First-principles data

Q: What does SevenNet-l3i5 (machine-learned potential) give for CoBi₂O₆ (P-31m)?
A: The unit cell volume is 120.4 Å³ and the number of atoms in the cell is 9.